DFT results

compound  symmetry  theory  cell volume V (8 atoms) [Å³]
Au2CaP  Cm  DFT-r2SCAN  173.9